{"compound": "CsZr18Si18Te18", "space_group": "#139", "method": "r2SCAN+rVV10", "magnetic moment per formula unit [μB]": 0.00}